Computed values

When Mo4S6SeTe (P3m1) is calculated with GFN1-xTB (tight binding) (remark: doubtful: it relaxed to a cell whose proportions differ from the given one's by over 8%), the volume of the conventional unit cell (12 atoms) is 219.2 Å³. We ran r²SCAN on IrY2Si2 (#127) and found that its volume of the conventional unit cell is 189.0 Å³, its number of atoms in the cell is 10 and its volume per atom is 18.90 Å³. When TcPbO3 (#74) is calculated with r²SCAN, the volume of the conventional unit cell (Z = 4) is 252.4 Å³. When beryllium monosulfide (#136) is calculated with PBEsol, the volume of the conventional unit cell is 118.7 Å³ and the number of atoms in the cell is 8. We ran r2SCAN+U on Co2CsF7 (#26) and found that its volume of the conventional unit cell (Z = 2) is 297.2 Å³. We ran r²SCAN on Nb20AlGdLi2O32 (#1) and found that its volume of the conventional unit cell is 740.9 Å³, its number of atoms in the cell is 56 and its volume per atom is 13.23 Å³. We ran LDA on 2H-niobium(IV) sulfide and found that its volume of the conventional unit cell is 105.7 Å³ and its number of atoms in the cell is 6. When scandium sesquiselenide (#11) is calculated with vdW-DF2, the volume of the conventional unit cell (Z = 2) is 265.2 Å³ and the volume per atom is 26.52 Å³. When TaInB4 (Pmmm) is calculated with MACE-MPA-0 (machine-learned potential), the volume of the conventional unit cell (Z = 1) is 61.43 Å³. When ammonium chloride phase III is calculated with PET-MAD-S 1.6 (machine-learned potential), the volume of the conventional unit cell is 57.05 Å³ and the number of atoms in the cell is 6. When Sn2Sb2Se2Te3 (Cm) is calculated with LDA, the volume of the conventional unit cell is 542.3 Å³ and the number of formula units Z is 2. We ran r2SCAN+rVV10 on Ti3ScSb4 (#164) and found that its volume of the conventional unit cell (Z = 1) is 181.6 Å³ and its volume per atom is 22.70 Å³. We ran r2SCAN+rVV10 on AlLaN2 (#129) and found that its volume of the conventional unit cell is 105.0 Å³ and its number of atoms in the cell is 8. When GaB6 (P-3m1) is calculated with r²SCAN, the volume of the conventional unit cell (14 atoms) is 131.9 Å³. We ran r2SCAN+D4 on antifluorite rubidium(I) oxide and found that its volume of the conventional unit cell is 304.8 Å³ and its number of formula units Z is 4. We ran r2SCAN+D3(BJ) on Na4Fr4Te3Se (#107) and found that its volume of the conventional unit cell is 937.7 Å³ and its number of formula units Z is 2.